First-principles data

r²SCAN gives Y2Ru3Pd in R-3m, rhombohedral a formation energy relative to the convex hull of 41 meV per atom, a cohesive energy Ec of 5.63 eV per atom, a Fermi-level density of states of 0.48 per eV per atom, a bare electronic specific heat coefficient γ of 6.72 mJ/(mol K²) and a calculated density of 9.10 g/cm³.
r²SCAN+U predicts that KV4O10 in Cmcm has a formation energy relative to the convex hull of 4 meV per atom, a Fermi-level density of states of 0.14 per eV per atom, a bare electronic specific heat coefficient γ of 4.8 mJ/(mol K²) and a calculated density of 3.36 g/cm³.
Experimentally, EuNi5 (P6/mmm) has a density of 8.96 g/cm³ (CaCu5 type, X-ray density from lattice constants). r²SCAN predicts that EuNi5 in P6/mmm, hexagonal has a formation energy relative to the convex hull of 0.0 meV per atom, a cohesive energy Ec of 4.37 eV per atom, a Fermi-level density of states of 1.47 per eV per atom, a bare electronic specific heat coefficient γ of 20.88 mJ/(mol K²) and a calculated density of 9.02 g/cm³.
PBEsol+DMFT predicts that Ta2MoN3 in R32, rhombohedral has a Sommerfeld coefficient γ of 6.342 mJ/(mol K²).
r²SCAN predicts that Nb2CuAl3 in R-3m, rhombohedral has a formation energy relative to the convex hull of 0.0 meV per atom, a cohesive energy Ec of 5.08 eV per atom, a Fermi-level density of states of 0.10 per eV per atom, a bare electronic specific heat coefficient γ of 1.44 mJ/(mol K²) and a calculated density of 6.06 g/cm³.
r²SCAN predicts that Sr2Cu3AlGe4 in P-4m2 has a formation energy relative to the convex hull of 29 meV per atom, a cohesive energy Ec of 3.85 eV per atom, a Fermi-level density of states of 0.30 per eV per atom, a bare electronic specific heat coefficient γ of 7.1 mJ/(mol K²) and a calculated density of 6.02 g/cm³.
PBEsol+DMFT gives TiAg3 in I4/mmm a Sommerfeld coefficient γ of 16.904 mJ/(mol K²).
r²SCAN+rVV10 predicts that NpSb in P4/mmm, tetragonal has a cohesive energy Ec of 4.58 eV per atom, a Fermi-level density of states of 0.71 per eV per atom, a bare electronic specific heat coefficient γ of 3.34 mJ/(mol K²), a calculated density of 10.85 g/cm³ and a SOC-corrected formation energy of -0.634 eV per atom.
r²SCAN predicts that AgGa5Se8 in C2, monoclinic has a CV,m at 50 K of 125 J/(mol K), a CV,m at 100 K of 234 J/(mol K), a CV,m at 200 K of 309 J/(mol K), a CV,m at 298 K of 330 J/(mol K), a CV,m at 600 K of 344 J/(mol K) and a CV,m at 1000 K of 347 J/(mol K).
r²SCAN predicts that CrMnPtZn in F-43m, cubic has a formation energy relative to the convex hull of 34 meV per atom, a cohesive energy Ec of 3.87 eV per atom, a Fermi-level density of states of 0.49 per eV per atom, a bare electronic specific heat coefficient γ of 4.60 mJ/(mol K²), a calculated density of 10.72 g/cm³ and a SOC-corrected formation energy of -0.394 eV per atom.
r²SCAN predicts that La4Ag2O in I4/mmm, tetragonal has a formation energy relative to the convex hull of 49 meV per atom, a cohesive energy Ec of 4.45 eV per atom, a Fermi-level density of states of 0.81 per eV per atom, a bare electronic specific heat coefficient γ of 13.37 mJ/(mol K²) and a calculated density of 6.78 g/cm³.
r²SCAN predicts that La4Ni2Cu5 in P2/m, monoclinic has a formation energy relative to the convex hull of 70 meV per atom, a cohesive energy Ec of 4.19 eV per atom, a Fermi-level density of states of 0.68 per eV per atom, a bare electronic specific heat coefficient γ of 17.7 mJ/(mol K²) and a calculated density of 7.09 g/cm³.